First-principles data

compound, symmetry, theory, result
BiSeBr, Pnma, PBE+D3(BJ), conventional cell volume 350.4 Å³; number of formula units Z 4
ordered Cd₀.₂₅Hg₀.₅Zn₀.₂₅S, Cm, MACE-MPA-0 (machine-learned potential), conventional cell volume 400.1 Å³; number of atoms in the cell 16
BaLaMg₄Pt₂ intermetallic, Amm2, r²SCAN, conventional cell volume 396.3 Å³; number of atoms in the cell 16
Hg₂(SO₃)(SO₄), Pm, r²SCAN, conventional cell volume 150.9 Å³; number of formula units Z 1; volume per atom 13.72 Å³
Tl₃Si₂₆ (thallium silicide), P-3m1, r2SCAN+rVV10, conventional cell volume 614.5 Å³; number of atoms in the cell 29
La₃AgO₆ (lanthanum silver oxide), P2/m, HSE, conventional cell volume (10 atoms) 154.2 Å³
SmHg₂Ga₂ intermetallic, I4/mmm, r²SCAN, conventional cell volume 215.7 Å³; number of atoms in the cell 10; volume per atom 21.57 Å³
Ni2ZrSi2, I4/mmm, PET-OMAD-S (machine-learned potential), conventional cell volume 134.2 Å³; number of atoms in the cell 10
La₄AsPBr₄, C2/m, r2SCAN+D3(BJ), conventional cell volume 639.5 Å³; number of formula units Z 2
ordered Cd₀.₅Zn₀.₅SiSb₁.₅P₀.₅, P1, r2SCAN+SOC, conventional cell volume 211.1 Å³; number of atoms in the cell 8; volume per atom 26.39 Å³
Hf₂ZrGeO₈, C222, SevenNet-l3i5+D3(BJ) (machine-learned potential), conventional cell volume 319.2 Å³; number of formula units Z 2
GaFeN2, P-4m2, vdW-DF3-opt2, conventional cell volume (Z = 1) 42.41 Å³; volume per atom 10.60 Å³
HfZrSi₂O₈, P422, PET-OMat-S (machine-learned potential), conventional cell volume 118.4 Å³; number of formula units Z 1; volume per atom 9.868 Å³
Hf₂ZrSnO₈ (hafnium zirconium tin oxide), Amm2, SevenNet-0 (machine-learned potential), conventional cell volume (24 atoms) 278.4 Å³; volume per atom 11.60 Å³
Cs₃Ni₂O₅ (cesium nickel oxide), Cm, r2SCAN+rVV10, conventional cell volume 463.2 Å³; number of formula units Z 2; volume per atom 23.16 Å³
LiAg₇ intermetallic, Fm-3m, r²SCAN, conventional cell volume (Z = 4) 545.6 Å³; volume per atom 17.05 Å³